Calculated properties

| Crystal | Space group | Case | Theory | Work of adhesion to Ag(001) by r2SCAN [J/m²] | Wetting ratio with Ag(001) by r2SCAN | Energy of the interface with Ag(001) by r2SCAN [J/m²] |
|---|---|---|---|---|---|---|
| LaCuOSe (lanthanum copper oxyselenide) | P4/nmm | partner: Ag(001), face: (0 0 1) | r²SCAN | 1.20 | 0.60 | 0.53 |